According to r2SCAN, the Y-Zn-Ga compound Y<sub>4</sub>ZnGa<sub>3</sub> (space group P4/mmm) has a width of the hyperbolic region of 0.00 eV and a mean imaginary dielectric constant ε₂ due to interband transitions at wavelengths of 800 to 2500 nm of 21.
At the r2SCAN level, Mg3Zn3In8 (space group Immm) shows a width of the hyperbolic region of 0.00 eV and a mean imaginary dielectric constant ε₂ due to interband transitions at wavelengths of 800 to 2500 nm of 73.
According to r2SCAN, the Sc-Pd-Ag compound Sc<sub>4</sub>Pd<sub>2</sub>Ag (space group R-3m) has a width of the hyperbolic region of 0.00 eV and a mean imaginary dielectric constant ε₂ due to interband transitions at wavelengths of 800 to 2500 nm of 36.
At the r2SCAN level, the Mn-Pt-Al compound MnPtAl (space group P6<sub>3</sub>/mmc) shows a width of the hyperbolic region of 0.00 eV and a mean imaginary dielectric constant ε₂ due to interband transitions at wavelengths of 800 to 2500 nm of 21.
At the r2SCAN level, the Cu-Zn-Sn compound Cu<sub>6</sub>Zn<sub>2</sub>Sn (space group C2/m) shows a width of the hyperbolic region of 0.00 eV and a mean imaginary dielectric constant ε₂ due to interband transitions at wavelengths of 800 to 2500 nm of 27.
According to r2SCAN, the Zr-Nb-Ir compound Zr<sub>6</sub>NbIr<sub>5</sub> (space group Cmmm) has a width of the hyperbolic region of 0.00 eV and a mean imaginary dielectric constant ε₂ due to interband transitions at wavelengths of 800 to 2500 nm of 47.
According to r2SCAN, scandium nickel germanide (Sc<sub>2</sub>Ni<sub>3</sub>Ge) (space group P6<sub>3</sub>/mmc) has a width of the hyperbolic region of 0.00 eV and a mean imaginary dielectric constant ε₂ due to interband transitions at wavelengths of 800 to 2500 nm of 41.
According to r2SCAN, the Sc-Mg-Ag compound Sc<sub>2</sub>MgAg (space group P4/mmm) has a width of the hyperbolic region of 0.00 eV and a mean imaginary dielectric constant ε₂ due to interband transitions at wavelengths of 800 to 2500 nm of 36.